First-principles data

ordered LiMg0.3Zn0.7N (space group C222, No. 21), V_{N} defect / a hydrogen-like model (on r²SCAN's band mass) (remark: a hydrogen-like estimate) / defect's donor level by HSE06, below the conduction-band bottom: 0.02 eV
B4As3S4 (space group P-3, No. 147), H_{i} defect / the study of a defect in HSE06 (with r²SCAN+rVV10's lattice and size correction) / defect's donor level by HSE06, below the conduction-band bottom: 0.94 eV / defect's acceptor level by HSE06, above the valence-band top: 1.10 eV / defect's deepest level by HSE06, from the nearer band edge: 0.94 eV / formation energy of interstitial H⁺ at the valence-band top, from H2 gas, by HSE06: 0.98 eV